r²SCAN predicts that F2IRb (space group R-3m) has a shortest I–F bond length of 2.11 Å and a shortest Rb–F bond length of 2.86 Å.